Simulation summary

Task: estimate the r²SCAN result for cubic Ca3InPd4 (Im-3m, cubic).
Answer: cell volume V 320.8 Å³ and number of atoms in the cell 16

Task: estimate the r²SCAN result for monoclinic Na4Nb2S11 (C2, monoclinic).
Answer: cell volume V (34 atoms) 922.1 Å³

Q: What does r²SCAN give for Am2Ta2O7 (Fd-3m)?
A: The cell volume V (88 atoms) is 1199 Å³.

Task: estimate the r²SCAN+rVV10 result for trigonal NaInHfCl6 (P-31c, trigonal).
Answer: cell volume V (18 atoms) 522.5 Å³